Calculated properties

| Compound | Space group | Method | d ln M/d ln V | B [GPa] |
|---|---|---|---|---|
| tetragonal CoNiPt₆ | P4/mmm, #123 | r²SCAN | 1.25 | 246 |
| cubic HfZrRuIr | F4̄3m, #216 | r²SCAN | 4.00 | 199 |
| monoclinic Ba₂Ca₃Ag₂ | C2/m, #12 | r²SCAN | -0.24 | 18.8 |
| tetragonal Zr₄CrBi₂ | I4/mcm, #140 | r²SCAN | 0.99 | 71.4 |